Calculated properties

rock-salt SrTe, hole self-trapping / r²SCAN+rVV10 (remark: no self-trapped carrier was found) / trapping energy E_trap 0.00 eV
tetragonal Sr3BN3 (P4/mmm, No. 123), hole self-trapping / r2SCAN (remark: no self-trapped carrier was found) / trapping energy E_trap 0.00 eV